La2YMn4Sn4 (Immm), at 2 GPa by HSE (remark: not the ground state) -> DOS near E_F (about ±0.4 eV) 0.512 states/eV per atom, spin polarization near E_F -60.04 %, largest single-site spin moment (m_max) 4.381 μ_B
Y5ZnGa2 (I4/mcm) by r²SCAN -> interband ε_2 at 3 eV 6.8, interband ε_2 at 5 eV 8.0
C26H10F2N4S2 (P-1) by r²SCAN+rVV10 -> distance between the nearest carbon and hydrogen atoms 1.08 Å, distance between the nearest carbon and nitrogen atoms 1.16 Å, distance between the nearest carbon and fluorine atoms 1.33 Å, shortest C–C distance 1.35 Å, distance between the nearest carbon and sulfur atoms 1.73 Å
ScZrMn4 (F-43m) by r²SCAN -> orbital-resolved DOS at E_F for Sc 3d (eV⁻¹ per Sc atom) 0.67, orbital-resolved DOS at E_F for Zr 4d (eV⁻¹ per Zr atom) 0.77, orbital-resolved DOS at E_F for Mn 3d (eV⁻¹ per Mn atom) 0.47
Sb/3C-SiC(110) metal-semiconductor junction by r²SCAN -> energy per unit interface area 2.11 J/m^2
BaRhO3 (R-3m) by r²SCAN -> distance between the nearest rhodium and oxygen atoms 1.98 Å, distance between the nearest barium and oxygen atoms 2.87 Å
Hf₃AlCN (P3̄m1) by r²SCAN -> color coordinate L* 79, CIELAB a* -2, b* 9, C* 9
ScCuZn₄ (Pmma) by r²SCAN -> reflectance dip wavelength 400 nm, reflectivity at the dip 52 %
Mg₅ZnO₆ (C2/m), Li substituting for Zn (Li_Zn) by r²SCAN with HSE06 band edges (remark: further charges may be stable) -> acceptor ionization energy (0/−1) 0.75 eV, charge-state transition level (0/−1) under the CBM 4.75 eV
MgGaSiAs3 (Cc) by r²SCAN+rVV10 -> elastic shear modulus 36 GPa, elastic modulus 92 GPa
NiSi₂ (Fm3̄m), isolated P solute atom by r²SCAN -> ΔH_sol(P) 0.52 eV, enthalpy of dissolution per P atom at saturation 0.83 eV, relaxation volume of the P solute 2.0 Å^3, solution enthalpy difference (at saturation minus from the element) 0.31 eV
PdZn₇ (Fm3̄m) by GGA-PBEsol -> wavenumber of the lowest-lying optical phonon at the Brillouin zone centre (negative if imaginary) 98.56 cm^-1, dimensionless electron–phonon coupling λ_el-ph 0.310, mean free path of electrons at 300 K 18.47 nm
YPd₂Ga (P6₃/mmc) by r²SCAN -> distance between the nearest palladium and gallium atoms 2.62 Å, distance between the nearest yttrium and palladium atoms 2.95 Å
LaAl2AmO6 (Imm2) by HSE -> calculated E_g^dir 3.11 eV
CoTiTeO₆ (P3̄1c) by r²SCAN+U -> per-axis rms displacement of Co atoms from equilibrium at 298 K 0.078 Å, per-axis rms displacement of Ti atoms from equilibrium at 298 K 0.073 Å, per-axis rms displacement of Te atoms from equilibrium at 298 K 0.060 Å, per-axis rms displacement of O atoms from equilibrium at 298 K 0.075 Å
C₁₂H₁₀F₃N₃O (P1̄) by r²SCAN+rVV10 -> Pugh's ratio B/G 2.32, compressional wave velocity 3.47 km s⁻¹, speed of sound (transverse waves) 1.81 km s⁻¹, average acoustic velocity 2.03 km s⁻¹, T_D 282 K, minimum lattice thermal conductivity 0.86 W/m-K
C₁₂H₁₆BrFN₂Pd (P1̄) by r²SCAN+rVV10 -> carbon 2p occupation number per atom 2.9, centre of gravity of the occupied C 2p states with respect to the top of the valence band -4.91 eV, bromine 4p occupation number per atom 5.6, centre of gravity of the occupied Br 4p states with respect to the top of the valence band -1.18 eV, fluorine 2p occupation number per atom 5.3, centre of gravity of the occupied F 2p states with respect to the top of the valence band -6.00 eV
ordered Ba₀.₅Ca₀.₅Zn (Amm2) by r²SCAN -> magnitude of e²qQ/h at the Ca site 1.59 MHz, frequency of the uppermost Ca NQR line 0.323 MHz
Cu₂MoS₄ (P4̄2m), CB electrons by HSE06 with spin–orbit coupling -> thermopower at 300 K for a doping level of 1e+18 cm⁻³ -580 μV K⁻¹, thermopower at 300 K for a doping level of 1e+19 cm⁻³ -383 μV K⁻¹, thermopower at 300 K for a doping level of 1e+20 cm⁻³ -197 μV K⁻¹, thermopower at 300 K for a doping level of 1e+21 cm⁻³ -83 μV K⁻¹
BaGe (Cmcm), hole carriers by HSE06 with spin–orbit coupling -> maximum power factor divided by relaxation time at 300 K 0.50 ×10¹⁰ W/(m K² s), maximum power factor divided by relaxation time at 600 K 1.7 ×10¹⁰ W/(m K² s), maximum power factor divided by relaxation time at 900 K 1.9 ×10¹⁰ W/(m K² s)
GdH₃ (P6₃/mmc) by r²SCAN -> shortest H–H distance 2.10 Å, distance between the nearest gadolinium and hydrogen atoms 2.15 Å
FeIr₂Pd (R3̄m), (112̄0)-oriented surface, film thickness 8.1 Å by GGA-PBEsol -> work function 4.8 eV
amorphous Hf80Y12Sr8 oxynitride with 6% N by r²SCAN+rVV10 (remark: a learned potential made the glass; this method failed its lab check; its conductivities tend to be low) -> κ_AF(300 K) 0.774 W/m-K, coefficient of thermal diffusivity at 300 K 0.322 mm²/s
AlAm₃O₆ (Cmc2₁) by r²SCAN -> calculated E_g^dir 0.32 eV, calculated fundamental gap including spin–orbit effects 0.05 eV
Ca₃Ge₂P₄ (P2₁/c), O substituting for P (O_P), Wyck. 4e, frac. coords [0.0, 0.56, 0.75] by r²SCAN with HSE06 band edges -> ZPL of the conduction-band-to-defect transition (initial charge state 0) 0.96 eV, lattice reorganization energy λ (e⁻ capture, initial q = 0) 0.49 eV, avg. phonon energy (e⁻ capture at q = 0) 30 meV, Huang–Rhys factor (lower bound) for electron capture in the 0 charge state 16.3, classical activation energy for non-radiative electron capture by a centre of charge 0 0.11 eV, photoluminescence peak energy for radiative recombination of a conduction-band electron with the defect in charge state 0 0.47 eV
Ga5Al2P3Sb4 (R3m) by GGA-PBEsol -> V/N 25 Å3/atom
melilite-type Sr₂MnSi₂O₇, (1 1 0)-oriented surface, terminated by half a plane of Mn over 2 O by r²SCAN+U -> surface energy σ 1.2 J/m^2
PdPtAl4 (P4/mmm) by r²SCAN -> V/N 17 Å3/atom
amorphous Ge73Ga18Ta9 oxide by r²SCAN+rVV10 (remark: a learned potential made the glass; this method failed its lab check; its conductivities tend to be low) -> AF thermal conductivity at 600 K 0.632 W/m-K
AuGaSe₂ (C2) by GGA-PBEsol -> V/N 23 Å3/atom
MnSn₂(BO₃)₂ (C2/m) by r²SCAN+U+rVV10 -> Pugh's ratio B/G 1.86, compressional wave velocity 3.64 km s⁻¹, speed of sound (transverse waves) 2.04 km s⁻¹, average acoustic velocity 2.27 km s⁻¹, T_D 286 K, minimum lattice thermal conductivity 0.77 W/m-K
glassy (In₂O₃)₀.₅₁₅(SnO₂)₀.₃₄₈(SiO₂)₀.₁₃₆ by r²SCAN+rVV10 (remark: a learned potential made the glass) -> ε_∞ 4.23, static relative permittivity 14.4